Calculated properties

DFT (PBEsol) predicts that Ga₇Bi₂ (P3̄1m, no. 162) has a conventional cell volume (9 atoms) of 193.7 Å³.

r2SCAN+rVV10 predicts that LiSbBr4 (P2/m) has a conventional cell volume (6 atoms) of 173.5 Å³.

PET-OMAD-S (machine-learned potential) predicts that β-molybdenum disilicide (P6₂22, no. 180) has a conventional cell volume (9 atoms) of 118.9 Å³.

DFT (PBEsol) predicts that CoCu₄Al₅ (C2/m, no. 12) has a conventional cell volume (20 atoms) of 266.0 Å³ and a volume per atom of 13.30 Å³.

r2SCAN meta-GGA predicts that La₃Ni₂Cu₂Ge₂Si₂ (Immm, no. 71) has a conventional cell volume (22 atoms) of 425.9 Å³.

PET-OMat-S (machine-learned potential) gives Pt₃Si (I4/mcm, no. 140) a conventional cell volume of 240.1 Å³, a number of formula units Z of 4 and a volume per atom of 15.00 Å³.

PBE+D3(BJ) gives Hf₂SSe₃ (P3̄m1, no. 164) a conventional cell volume of 282.4 Å³, a number of formula units Z of 2 and a volume per atom of 23.53 Å³.

r2SCAN+D3(BJ) gives NbSiSe (P4/nmm, no. 129) a conventional cell volume (6 atoms) of 109.3 Å³.

r2SCAN meta-GGA gives Y2Se (P-3m1) a conventional cell volume (3 atoms) of 84.09 Å³.

r2SCAN meta-GGA predicts that TlCuZn6Be6S14 (R3) has a conventional cell volume (hexagonal axes, 84 atoms) of 1480 Å³ and a volume per atom of 17.62 Å³.

DFT (PBEsol) gives Ti₂VPt (Ama2, no. 40) a conventional cell volume (16 atoms) of 235.5 Å³.

DFT (PBEsol) gives Ge₅Sn (Imm2, no. 44) a conventional cell volume (12 atoms) of 296.0 Å³.